Simulation summary

crystal & symmetry & theory & result \\
\hline
ScInN2 & #59 & DFT (PBEsol) & unit cell volume 94.94 Å³; number of formula units Z 2 \\
LuBO3 & #4 & r2SCANh & conventional cell volume (Z = 2) 100.7 Å³ \\
ZnAs2 & Pna21 & DFT (r2SCAN) & unit cell volume 279.8 Å³; number of formula units Z 4 \\
TiTaPtZn & #99 & DFT (r2SCAN) & unit-cell volume (Z = 1) 63.69 Å³; volume per atom 15.92 Å³ \\
W2Sn2SSe7 & #156 & r2SCAN+rVV10 & unit cell volume 271.9 Å³; number of atoms in the cell 12 \\
Hf3Zr9O4 & #155 & r2SCAN+rVV10 & unit-cell volume (hexagonal axes) 845.3 Å³; number of formula units Z 3 \\
hexagonal BN & - & DFT-LDA & unit cell volume (Z = 2) 35.13 Å³ \\
Sr3CaRh6Zn2 & #160 & SG4 & conventional cell volume (hexagonal axes) 660.5 Å³; number of atoms in the cell 36; volume per atom 18.35 Å³ \\